First-principles data

hybrid DFT (HSE06) gives Bi3SiO7 (P63, No. 173) a computed band-gap energy of 0.00 eV.

r2SCAN shifted to the HSE06 gap gives K4MgZnSn2 intermetallic (C2/m, No. 12) a real part of the refractive index for E ∥ b at 589 nm of 3.28, a refractive index at 589 nm at 24° to the c axis of 3.91 and an index of refraction at 23° to the a-axis for a wavelength of 589 nm of 4.71.

r2SCAN+U predicts that Mg3MnO4 (magnesium manganese oxide) (Cmmm, No. 65) has a m_h* (∥ a) of 1.5 m_0 and an effective hole mass along the crystallographic c axis of 2.1 m_0.

hybrid DFT (HSE06) predicts that TcTe2O6 (I4cm, No. 108) has a formation energy of -1.11 eV atom⁻¹.

DFT (r2SCAN) gives RbPuMo2O8 (rubidium plutonium molybdenum oxide) (P-3m1, No. 164) a volume of 20.4 A^3/atom.

r2SCAN with HSE06 band edges gives lithium on the magnesium site in LiMg2RuH7 (lithium magnesium ruthenium hydride) (P63/mmc, No. 194) (in equilibrium with the phases into which the crystal would decompose) a formation energy for E_F in the middle of the band gap of 0.95 eV.

r2SCAN with HSE06 band edges gives a hydrogen interstitial in LiAsF6 (lithium hexafluoroarsenate(V)) (R-3, No. 148) a full width at half maximum of the emission band at 300 K for hole capture at charge 0 of 0.98 eV.

DFT (r2SCAN) gives CaRh2Ga2 intermetallic (Fddd, No. 70) an elastic shear modulus of 32 GPa and an elastic modulus (E) of 87 GPa.

DFT (r2SCAN) gives KBaB5O9 (P21/c, No. 14) a per-axis rms displacement of K atoms from equilibrium at 0 K of 0.060 angstrom, a per-axis rms displacement of Ba atoms from equilibrium at 0 K of 0.038 angstrom, a per-axis rms displacement of B atoms from equilibrium at 0 K of 0.053 angstrom and a per-axis rms displacement of O atoms from equilibrium at 0 K of 0.059 angstrom.

DFT (r2SCAN) predicts that Zr4PtC2 (zirconium platinum carbide) (Cmcm, No. 63) has a bare intraband plasma frequency ħω_p of 3.27 eV, a smallest eigenvalue of the unscreened plasma frequency tensor of 1.69 eV, an energy of the lowest plasmon mode of 15.78 eV, a solar absorptance α_s (opaque) of 47 %, a T_vis of a 10 nm film of 35 % and a width of the photon-energy range with hyperbolic dispersion of 0.00 eV.

hybrid DFT (HSE06) gives C16H14BN6Tl (P21) a computed direct gap E_g^dir of 4.03 eV, a computed band gap with SOC of 3.97 eV and a computed SOC-corrected minimum direct gap of 3.99 eV.

optB86b-vdW predicts that AlW4 intermetallic (I4/m, No. 87) has a density of states within about 0.2 eV of the Fermi energy of 0.490 states/eV per atom.

r2SCAN+U gives LiCrMo2O8 (lithium chromium molybdenum oxide) (P-1, No. 2) an electron effective mass m_n* (density of states) of 6.4 m_0, a CB effective density of states at 300 K of 4e+20 cm^-3, an energy offset of the next same-spin conduction band of 0.07 eV, a density of states effective mass of holes of 15 m_0, an effective valence band density of states (300 K) of 1.5e+21 cm^-3 and a spacing between the uppermost valence band and the next one of like spin of 0.06 eV.

r2SCAN+U predicts that NiP2O6 (nickel(II) metaphosphate) (C2/c, No. 15) (at 300 K) has a lattice component of thermal conductivity (κ_l) of 8.0 W m-1 K-1, a lattice thermal conductivity without isotope scattering of 8.0 W m-1 K-1, a κ_L at 100 nm grain size of 5.8 W m-1 K-1, a lattice thermal diffusivity (D_lat) of 3.4 mm²/s, an isochoric volumetric heat capacity of 2.34 MJ/(m³ K) and a heat-capacity-weighted relative anharmonic linewidth (% of phonon frequency) of 1.5.

r2SCAN+rVV10 predicts that Fr2AgBiCl6 (Fm-3m) has a Fr-site V_zz of 0.00 ×10²¹ V/m², an Ag-site V_zz of 0.00 ×10²¹ V/m², a Bi-site V_zz of 0.00 ×10²¹ V/m², a Cl-site V_zz of 12.0 ×10²¹ V/m², an EFG asymmetry parameter η at the Cl site of 0.00 and an abs(C_Q) for Cl of 23.7 MHz.

r2SCAN+rVV10 predicts that C9H14Br2O2 (P-1, No. 2) has an elastic shear modulus of 6.9 GPa, an elastic modulus (E) of 17.2 GPa, a Poisson's ratio of 0.25, a ρ_calc of 2.01 g/cm³, a bulk modulus (K) of 11.3 GPa and a universal elastic anisotropy index of 0.44.

DFT (r2SCAN) gives Mg2Ni3Si5 (magnesium nickel silicide) (Cmc21, No. 36) a formation energy of -0.29 eV atom⁻¹.

DFT (r2SCAN) predicts that Mg8Cu2Au intermetallic (C2/m, No. 12) has a volume-normalized absorption cross section of a small nanosphere in water (400–700 nm) of 10 μm²/μm³ and a volume-normalized absorption cross section of a small nanosphere in water (700–1350 nm) of 2.6 μm²/μm³.

DFT (r2SCAN) gives langbeinite-type Tl2Mg2Mo3O12 a conduction-band effective mass of 17.00 m_0.

DFT (r2SCAN) predicts that Y2Pt2Au intermetallic (P4/mbm, No. 127) (remark: metallic, and in good metals electrons carry most of the heat) has a B/G of 3.42, a speed of longitudinal sound waves of 3.64 km/s, a transverse sound velocity of 1.67 km/s, an average sound velocity of 1.88 km/s, a Debye temperature of 202 K and a κ_min of 0.51 W m-1 K-1.

DFT (r2SCAN) predicts that Y2Fe3CoSi4 (P-4m2) has an Y 4d contribution to N(E_F) in states per eV per Y atom of 0.54, a Fe 3d contribution to N(E_F) in states per eV per Fe atom of 0.73, a Co 3d contribution to N(E_F) in states per eV per Co atom of 0.48 and a Si 3p contribution to N(E_F) in states per eV per Si atom of 0.18.

hybrid DFT (HSE06) gives platinum substituting for rhodium (4-fold site) in La2Rh3CuAl4 intermetallic (P-4m2, No. 115) (1 in 12) an energy of substitution of -0.50 eV.

r2SCAN + SOC gives mobile holes (h⁺) in Zr2Ni2InBi intermetallic (I-42d, No. 122) (remark: The undoped crystal's own electrons and holes change the coefficient by 10 μV/K or more up to 10¹⁹ per cm³ at 600 K and up to 10²⁰ at 900 K, and the second set's often at heavier doping and lower temperature too. Those values, of which some even have their sign reversed, hang on the gap, and on giving electrons and holes the same relaxation time. HSE06 gives these bands a gap of 0.50 eV) a thermoelectric power at 600 K and a carrier density of 1e+18 cm⁻³ of -2 uV/K, a thermoelectric power at 600 K and a carrier density of 1e+19 cm⁻³ of 468 uV/K, a thermoelectric power at 600 K and a carrier density of 1e+20 cm⁻³ of 328 uV/K and a thermoelectric power at 600 K and a carrier density of 1e+21 cm⁻³ of 143 uV/K.

HSE06+D3 predicts that HgGeTe (P3m1, No. 156) has a computed band-gap energy of 0.00 eV.